LaZr2Ru2 (I4/mmm); BEEF-vdW; volume of the conventional unit cell: 229.4 Å³; number of atoms in the cell: 10
RuPSe (P21/c); r2SCAN+rVV10; unit-cell volume (Z = 4): 197.4 Å³; volume per atom: 16.45 Å³
AlCuNiRu (F-43m, #216); MACE-MPA-0 (machine-learned potential); unit cell volume (Z = 4): 200.6 Å³
Ga4Pd3Y2 (Pbcn, #60); r2SCAN; conventional cell volume: 644.0 Å³; number of atoms in the cell: 36
SrAl2Ge2O8 (P-3); r2SCAN; unit cell volume (Z = 1): 189.9 Å³
FO5PbSeV (Pbca, #61); r2SCAN; unit cell volume (72 atoms): 1043 Å³
CdCuF5 (C2/m, #12); PBEsol; cell volume V: 185.0 Å³; number of atoms in the cell: 14
AgSe2Tl (P-31m, #162); MS2; unit cell volume: 662.9 Å³; number of atoms in the cell: 24
Cr8CuFe3S16 (R3m, #160); r2SCAN; volume of the unit cell (hexagonal axes, Z = 3): 1469 Å³
TaAl2 (Cmmm); r2SCAN; unit-cell volume: 191.0 Å³; number of formula units Z: 4; volume per atom: 15.91 Å³
MgSe3Zn2 (Pmm2, #25); PBE; unit cell volume: 295.9 Å³; number of formula units Z: 2; volume per atom: 24.66 Å³
Sn3TeS2 (Immm); r2SCAN+rVV10; unit cell volume: 319.7 Å³; number of atoms in the cell: 12
L12 Pt3Sc; AM05; cell volume V: 61.36 Å³; number of atoms in the cell: 4
CuMg2Ni (P4/mmm, #123); rMS-RPBEl; cell volume (Z = 1): 59.47 Å³
MgPb2Se3 (P-3m1, #164); HSE06; unit cell volume: 158.2 Å³; number of atoms in the cell: 6
clausthalite (PbSe); GFN1-xTB (tight binding); unit cell volume: 208.0 Å³; number of atoms in the cell: 8
BHf6SiSn (P-6, #174); BLYP; unit cell volume (Z = 1): 177.9 Å³
C12H12Br2CdN2 (C2/c); r2SCAN+rVV10; unit cell volume (Z = 4): 1306 Å³
HfZr3C2 (P-3m1); r2SCAN; volume of the conventional unit cell: 205.8 Å³; number of atoms in the cell: 12
PtRh (R-3m, #166); PET-OMAD-S (machine-learned potential); unit cell volume (hexagonal axes): 85.18 Å³; number of formula units Z: 3; volume per atom: 14.20 Å³
Hf2MoPt (P4/mmm, #123); rev-vdW-DF2; cell volume V (Z = 1): 72.03 Å³
AgAuCu4Ga2Te8 (Imm2, #44); HISS; conventional cell volume (32 atoms): 872.0 Å³; volume per atom: 27.25 Å³
AlNiP (F-43m, #216); HISS; unit cell volume: 156.5 Å³; number of atoms in the cell: 12; volume per atom: 13.04 Å³
Al2CoNi3Zn2 (P4/mmm, #123); r2SCAN; unit cell volume (Z = 1): 92.32 Å³